DFT results

1. KInTe₂ [I4/mcm, no. 140]: r²SCAN density 4.83 g/cm³, energy above competing phases -76 meV/atom, cohesive energy 2.84 eV/atom
2. HfNiRh₆ [P4/mmm, no. 123]: r²SCAN density 12.58 g/cm³, cohesive energy 5.80 eV/atom, states at Fermi level 1.039 per eV per atom
3. SrYSb [I4/mmm, no. 139]: r2SCAN+rVV10 density 4.99 g/cm³, energy above competing phases 29 meV/atom, cohesive energy 4.05 eV/atom, states at Fermi level 0.59 per eV per atom
4. Cs₂Na₂HfTe₄ [C222, no. 21]: r2SCAN+rVV10 density 4.35 g/cm³, energy above competing phases 23 meV/atom, cohesive energy 3.44 eV/atom
5. ThPtAl₂ [Cmcm, no. 63], NSP calculation: r²SCAN density 9.94 g/cm³, cohesive energy 5.64 eV/atom, states at Fermi level 0.255 per eV per atom
6. Na₂CdSnS₄ [I4̄2m, no. 121]: r2SCAN+rVV10 density 3.84 g/cm³, energy above competing phases 64 meV/atom, cohesive energy 3.34 eV/atom
7. Ag₃NbSe₄ [P4̄3m, no. 215]: r2SCAN+rVV10 density 5.29 g/cm³, energy above competing phases 23 meV/atom, cohesive energy 3.82 eV/atom
8. LuB₂C₂ [P4/mbm, no. 127]: r²SCAN density 7.57 g/cm³, cohesive energy 6.87 eV/atom, states at Fermi level 0.15 per eV per atom
9. C₅H₇S₂Cl [C2/c, no. 15]: r2SCAN+D4 density 1.49 g/cm³, energy above competing phases 95 meV/atom
10. Y₆CoTe₂ [Amm2, no. 38]: r²SCAN density 5.81 g/cm³, cohesive energy 4.49 eV/atom, states at Fermi level 0.78 per eV per atom
11. LaAl₃ [Pm3̄m, no. 221], NSP calculation: PBE density 4.14 g/cm³, cohesive energy 3.93 eV/atom, states at Fermi level 0.45 per eV per atom; vs lab value: LaAl3 (P63/mmc): density 4.12 g/cm³ (X-ray density)
12. LiNiMn2F7 [P-1]: r2SCAN+U density 4.00 g/cm³, energy above competing phases 58 meV/atom
13. Y₂MgAu₂ [P4/mbm, no. 127]: PBE density 8.25 g/cm³, energy above competing phases 17 meV/atom, cohesive energy 3.96 eV/atom, states at Fermi level 1.02 per eV per atom
14. KLi(N₃)₂ [C2/c, no. 15]: r²SCAN density 1.82 g/cm³, cohesive energy 4.06 eV/atom
15. CsCl-type LiAg [Pm-3m]: PBEsol density 6.340 g/cm³, mean distance to the nearest neighbour 2.693 Å, lattice constant a 3.110 Å, mean distance from the Ag site to its 8 nearest neighbours 2.693 Å; vs lab value: density 5.99 g/cm³ (CsCl type), a = 3.174 Å (cubic)
16. SrBeAsH [P4/nmm]: r²SCAN density 4.21 g/cm³, energy above competing phases 100 meV/atom
17. Lu₂Co₅B₄ [Fmmm, no. 69]: r²SCAN density 9.61 g/cm³, energy above competing phases 15 meV/atom, cohesive energy 5.66 eV/atom, states at Fermi level 0.36 per eV per atom
18. BaZnO2 [Cmcm]: r²SCAN density 5.27 g/cm³, energy above competing phases 193 meV/atom, cohesive energy 4.37 eV/atom
19. Ti₂ON₂ [Iba2, no. 45]: r²SCAN density 4.43 g/cm³, cohesive energy 6.49 eV/atom
20. Li₃Ni₂Al₃O₈ [R3̄m, no. 166]: r²SCAN density 4.33 g/cm³, energy above competing phases 5 meV/atom, cohesive energy 5.48 eV/atom
21. Si₃(NH₃)H₃NBr₆ [P1, no. 1]: r2SCAN+D4 density 2.71 g/cm³, energy above competing phases 74 meV/atom
22. ScHf₅As₆Se₁₂ [P31m, no. 157]: r²SCAN density 6.29 g/cm³, cohesive energy 4.63 eV/atom, states at Fermi level 0.114 per eV per atom
23. V5Re2B8 [Immm]: PBE density 8.69 g/cm³, energy above competing phases 39 meV/atom, cohesive energy 6.84 eV/atom
24. Be₃OF₄ [Ima2, no. 46]: r²SCAN density 2.66 g/cm³, energy above competing phases 38 meV/atom, cohesive energy 5.53 eV/atom